formula, symmetry, theory, result
Eu3Cu2Se4, Pnnm, r2SCAN, conventional cell volume (18 atoms) 450.5 Å³
Y2CI2, P-3c1, rev-vdW-DF2, conventional cell volume 1915 Å³; number of atoms in the cell 70
BeHg2Te3, Cmc2_1, r2SCAN, conventional cell volume (Z = 4) 729.6 Å³
WRu2Ni2, Fmm2, HSE06, conventional cell volume (20 atoms) 254.1 Å³
Ni3Mo2Al, P4/mmm, r2SCAN, conventional cell volume (Z = 1) 74.85 Å³
CdZnTe2, I-42d, r2SCANh, conventional cell volume 505.8 Å³; number of atoms in the cell 16
Zr2Mo3N5, P-6m2, PBEsol, conventional cell volume 106.9 Å³; number of atoms in the cell 10
GeSiC2, P-6m2, PET-OMat-S+D3(BJ) (machine-learned potential), conventional cell volume 56.91 Å³; number of formula units Z 1
Ca6InGaO2, Fm-3m, LDA, conventional cell volume 838.9 Å³; number of formula units Z 4
Co2AsTe2, P6_3/mmc, r2SCAN, conventional cell volume 205.3 Å³; number of atoms in the cell 10
GePb3SiC4Sn, P1, HSE06, conventional cell volume (Z = 1) 177.1 Å³
TiRu3, Pm-3m, PET-OMat-S (machine-learned potential), conventional cell volume 57.08 Å³; number of formula units Z 1; volume per atom 14.27 Å³
Ba2GaUO6, Fm-3m, r2SCAN+U, conventional cell volume 578.0 Å³; number of formula units Z 4
Ge4S7Se, P3m1, MACE-MPA-0+D3(BJ) (machine-learned potential), conventional cell volume 242.4 Å³; number of formula units Z 1; volume per atom 20.20 Å³
Ca9Hg11O20, P-1, r2SCAN0, conventional cell volume 866.4 Å³; number of atoms in the cell 40
Mn5P3, I4/mcm, MACE-MPA-0 (machine-learned potential), conventional cell volume (32 atoms) 347.6 Å³
HfZrC2, R-3m, MACE-MPA-0 (machine-learned potential), conventional cell volume (hexagonal axes) 154.8 Å³; number of atoms in the cell 12; volume per atom 12.90 Å³
Nb2PdPtGe2, Pmc2_1, MACE-MPA-0 (machine-learned potential), conventional cell volume 190.9 Å³; number of formula units Z 2
HgZnF4, P2/c, r2SCAN, conventional cell volume 157.1 Å³; number of atoms in the cell 12
ZrTiLi2, Imma, PET-OMat-S (machine-learned potential), conventional cell volume (16 atoms) 324.8 Å³
ZrTiVN3, P3m1, r2SCAN, conventional cell volume (6 atoms) 60.48 Å³; volume per atom 10.08 Å³
LiS2, P2_1/c, PBEsol, conventional cell volume 229.3 Å³; number of formula units Z 4
HfTaV2S8, P2/m, LDA, conventional cell volume (12 atoms) 210.1 Å³
C11H17ClO3Pd, P-1, r2SCAN+rVV10, conventional cell volume (Z = 2) 621.1 Å³